Simulation summary

When Fe8GeZr3 (R3m, #160) is calculated with DFT (r2SCAN), the minimum Fe–Fe interatomic distance is 2.47 Å, the d_NN(Fe–Ge) is 2.84 Å and the d_NN(Zr–Fe) is 2.84 Å.
When IrLa3Sb (Pnma, #62) is calculated with r2SCAN+rVV10, the d_NN(La–Ir) is 2.85 Å and the d_NN(La–Sb) is 3.23 Å.
We ran DFT (r2SCAN) on Sc2AgZn16 (R3m) and found that its minimum Zn–Zn interatomic distance is 2.47 Å, its d_NN(Ag–Zn) is 2.66 Å and its d_NN(Sc–Zn) is 2.93 Å.
We ran DFT (r2SCAN) on Ba3Ir2MgO9 (P-3m1, #164) and found that its d_NN(Ir–O) is 1.94 Å, its d_NN(Mg–O) is 2.10 Å and its d_NN(Ba–O) is 2.84 Å.
When Ce2Ge2In (P4/mbm, #127) is calculated with DFT (r2SCAN), the minimum Ge–Ge interatomic distance is 2.50 Å, the d_NN(In–Ge) is 3.04 Å and the d_NN(Ce–Ge) is 3.07 Å.
We ran DFT (r2SCAN) on CoLaPdSb2 (P4/nmm, #129) and found that its d_NN(Co–Sb) is 2.49 Å, its d_NN(Pd–Sb) is 2.72 Å and its d_NN(La–Sb) is 3.39 Å.
When F6TiU (Immm, #71) is calculated with r2SCAN+U, the d_NN(Ti–F) is 1.97 Å and the d_NN(U–F) is 2.31 Å.
We ran r2SCAN+rVV10 on C18H20Cu2I2N2O4S2 (P-1, #2) and found that its d_NN(Cu–I) is 2.64 Å.
We ran DFT (r2SCAN) on Mg2Pt3Ti (P4/mmm, #123) and found that its d_NN(Mg–Pt) is 2.72 Å and its d_NN(Ti–Pt) is 2.73 Å.
When CaIr3Ni2 (P6/mmm, #191) is calculated with DFT (r2SCAN), the d_NN(Ni–Ir) is 2.51 Å and the d_NN(Ca–Ni) is 3.00 Å.
We ran DFT (r2SCAN) on Co3CuY4 (Pmm2, #25) and found that its minimum Co–Co interatomic distance is 2.25 Å, its d_NN(Co–Cu) is 2.42 Å, its d_NN(Y–Co) is 2.86 Å and its d_NN(Y–Cu) is 2.93 Å.
When Ba7BrClF12 (P-6, #174) is calculated with DFT (r2SCAN), the d_NN(Ba–F) is 2.55 Å, the d_NN(Ba–Cl) is 3.33 Å and the d_NN(Ba–Br) is 3.41 Å.
We ran r2SCAN+U on SrCrF5 (C2/c) and found that its d_NN(Cr–F) is 1.87 Å and its d_NN(Sr–F) is 2.37 Å.
We ran DFT (r2SCAN) on LaO2Os2P2Tb (P4mm, #99) and found that its d_NN(Tb–O) is 2.27 Å, its d_NN(Os–P) is 2.33 Å and its d_NN(La–O) is 2.37 Å.
We ran DFT (r2SCAN) on Al4MgSc (F-43m, #216) and found that its minimum Al–Al interatomic distance is 2.68 Å, its d_NN(Mg–Al) is 3.14 Å and its d_NN(Sc–Al) is 3.14 Å.
We ran r2SCAN+U on Cl2CrFGa (P4/mmm, #123) and found that its d_NN(Cr–F) is 1.94 Å, its d_NN(Cr–Cl) is 2.57 Å and its d_NN(Ga–Cl) is 3.22 Å.
We ran r2SCAN+rVV10 on Cl3FRb4 (Cmmm, #65) and found that its d_NN(Rb–F) is 2.94 Å and its d_NN(Rb–Cl) is 3.17 Å.
When CuPO3 (Pbcm) is calculated with r2SCAN+rVV10, the d_NN(P–O) is 1.48 Å and the d_NN(Cu–O) is 1.83 Å.
When O4Sr2Ta (I4/mmm, #139) is calculated with DFT (r2SCAN), the d_NN(Ta–O) is 2.00 Å and the d_NN(Sr–O) is 2.42 Å.
When quadruple perovskite Cu3Fe4O12Tb is calculated with r2SCAN+U, the d_NN(Cu–O) is 1.87 Å, the d_NN(Fe–O) is 1.99 Å and the d_NN(Tb–O) is 2.57 Å.
When Na2PtSe2 (Cmc21, #36) is calculated with DFT (r2SCAN), the d_NN(Pt–Se) is 2.48 Å and the d_NN(Na–Se) is 2.95 Å.
We ran r2SCAN+rVV10 on C7H13Cl2Mo2NO6 (P-1) and found that its d_NN(Mo–Cl) is 2.42 Å.
We ran DFT (r2SCAN) on SrPtAl2Si (I4mm) and found that its d_NN(Pt–Al) is 2.50 Å, its d_NN(Pt–Si) is 2.51 Å and its d_NN(Sr–Si) is 3.17 Å.
When Zr3CrAl3Ge2 (P-62m) is calculated with DFT (r2SCAN), the d_NN(Cr–Al) is 2.57 Å, the d_NN(Al–Ge) is 2.61 Å and the d_NN(Zr–Cr) is 2.81 Å.
We ran DFT (r2SCAN) on SZn2Zr4 (C2/m, #12) and found that its minimum Zn–Zn interatomic distance is 2.48 Å and its d_NN(Zr–S) is 2.51 Å.
We ran DFT (r2SCAN) on Ca3Cu4Zn4 (Immm) and found that its minimum Cu–Cu interatomic distance is 2.43 Å, its d_NN(Cu–Zn) is 2.43 Å and its d_NN(Ca–Cu) is 3.10 Å.
When As2BaCa2 (P-3m1, #164) is calculated with r2SCAN+rVV10, the d_NN(Ca–As) is 2.93 Å and the d_NN(Ba–As) is 3.46 Å.
We ran DFT (r2SCAN) on BaAg2VS4 (I222) and found that its d_NN(V–S) is 2.23 Å, its d_NN(Ag–S) is 2.47 Å and its d_NN(Ba–S) is 3.29 Å.
We ran DFT (r2SCAN) on PtSi2 (Pnnm) and found that its minimum Si–Si interatomic distance is 2.36 Å and its d_NN(Pt–Si) is 2.46 Å.
When CuIn2Y (I4/mmm, #139) is calculated with DFT (r2SCAN), the d_NN(Cu–In) is 2.76 Å, the d_NN(Y–Cu) is 2.93 Å and the d_NN(Y–In) is 3.20 Å.
We ran DFT (r2SCAN) on Ca3N8NbTa3 (R-3m, #166) and found that its d_NN(Nb–N) is 2.12 Å, its d_NN(Ta–N) is 2.13 Å and its d_NN(Ca–N) is 2.41 Å.
When InS2Se3Y6 (C2/m, #12) is calculated with DFT (r2SCAN), the d_NN(Y–S) is 2.76 Å, the d_NN(Y–Se) is 2.84 Å and the d_NN(Y–In) is 2.94 Å.